Computed values

DFT (PBE) run on TmFe4C4 [P42/nmc] finished: volume of the conventional unit cell (18 atoms) = 161.1 Å³
DFT (PBEsol) run on In2Ba [Imma] finished: volume of the conventional unit cell (Z = 4) = 374.0 Å³
r2SCAN meta-GGA run on MgSbTe2Br [C2/m] finished: volume of the conventional unit cell (Z = 4) = 646.2 Å³, volume per atom = 32.31 Å³
DFT (PBE) run on SnTlKF6 [P3m1] finished: volume of the conventional unit cell = 158.6 Å³, number of formula units Z = 1, volume per atom = 17.62 Å³
r2SCAN meta-GGA run on In10CaO16 [R3m] finished: volume of the conventional unit cell (hexagonal axes, Z = 3) = 1139 Å³, volume per atom = 14.06 Å³
PET-OMat-S (machine-learned potential) run on AgNiBa2As2 [P-6m2] finished: volume of the conventional unit cell = 160.1 Å³, number of atoms in the cell = 6
DFT-LDA run on InV2Nb [P4/mmm] finished: volume of the conventional unit cell (4 atoms) = 63.05 Å³, volume per atom = 15.76 Å³
DFT (PBEsol) run on CuAgGa4As2Te4 [C222] (remark: doubtful: it relaxed to a cell whose proportions differ from the given one's by over 8%) finished: volume of the conventional unit cell = 635.7 Å³, number of formula units Z = 2, volume per atom = 26.49 Å³
r2SCAN meta-GGA run on Cu4PdMg5 [P4/mmm] finished: volume of the conventional unit cell (10 atoms) = 153.1 Å³
r2SCAN meta-GGA run on Zr13Lu6N20 [R-3m] finished: volume of the conventional unit cell (hexagonal axes) = 1455 Å³, number of atoms in the cell = 117
r2SCAN meta-GGA run on RuAuO2 [Pmn2_1] finished: volume of the conventional unit cell = 1002 Å³, number of atoms in the cell = 80
CHGNet 0.3.0 (machine-learned potential) run on K2BaIrO5 [Immm] finished: volume of the conventional unit cell = 299.9 Å³, number of atoms in the cell = 18